Q: What does r2SCAN give for the V_Si-Hᵢ associate in 4H-carborundum in P6₃mc, No. 186 (remark: v_Si–H_i can rearrange into a lower defect; v_Si can rearrange into a lower defect)?
A: The binding energy of the complex for V_Si′ + Hᵢ• -> (V_Si–Hᵢ)× (positive means attraction) is 3.88 eV, the binding energy of the complex for V_Si× + Hᵢ′ -> (V_Si–Hᵢ)′ (positive means attraction) is 4.62 eV, the binding energy of the complex for V_Si′ + Hᵢ′ -> (V_Si–Hᵢ)′′ (positive means attraction) is 3.63 eV and the binding energy of the complex for V_Si′′ + Hᵢ′ -> (V_Si–Hᵢ)′′′ (positive means attraction) is 3.39 eV.

Task: estimate the r2SCAN result for the B_Si-Hᵢ associate in low quartz (silicon(IV) oxide) (remark: B_Si–H_i(-2) is lower with its parts further apart; the host may rearrange around B_Si–H_i(-2)).
Answer: binding energy of the complex for B_Si′ + Hᵢ′ -> (B_Si–Hᵢ)′′ (positive means attraction) -1.23 eV